r2SCAN predicts that Ca₃Pt₆Al₂ (Im3̄m) has a formation energy per atom of -1.06 eV per atom.

r2SCAN predicts that NaBe₄Bi₃ (R3̄m) has a formation energy per atom of 0.29 eV per atom.

r2SCAN predicts that V₅WCr₄ (P4/mmm) has a formation energy per atom of 0.02 eV per atom.

r2SCAN gives Nd₂Mn₃Cu₉As₇ (P6̄) a formation energy per atom of -0.46 eV per atom.

r2SCAN predicts that SrMo₂O₇ (P2₁/c) has a formation energy per atom of -2.46 eV per atom.

AM05 gives ZrTiMo2Mg2C2 (P3m1) (1 + 1 superlattice) (remark: doubtful: it includes the strain energy of another functional's geometry) a formation energy per atom of -0.28 eV per atom.

r2SCAN gives Sc₃RhB₂ (Pmmm) a formation energy per atom of -0.77 eV per atom.

r2SCAN+U predicts that a random solid solution of ZnₓMg₁₋ₓV₂O₄ (x = 0.375) (I4₁/a) has a formation energy per atom of -2.56 eV per atom.